Computed values

C$_{6}$H$_{2}$Cl$_{3}$NO$_{2}$ (space group P$\bar{1}$, triclinic); r²SCAN+rVV10; average Bader volume of C: 9.4 Å3; average Bader volume of H: 5.3 Å3; average Bader volume of O: 16.4 Å3; average Bader volume of N: 6.9 Å3; average Bader volume of Cl: 28.5 Å3
1L-HfSSe/1L-MoSe$_{2}$; r²SCAN+rVV10 with HSE06 band edges (remark: this method failed a lab check: barrier for holes); ΔE$_{v}$ (bottom layer relative to the top layer): 0.555 eV
Pd5S2 (space group C2/c), (001) surface, 10.7 Å film; HSEsol; WF: 5.38 eV
Ca$_{2}$CoLa$_{2}$ (space group P4/mmm, tetragonal); DFT (r2SCAN); total magnetic moment per atom: 0.00 Bohr magnetons per atom